Simulation summary

DFT-r2SCAN gives tetragonal CaCuAuGa2 [P4/nmm] a total spin moment per formula unit of 0.00 μB.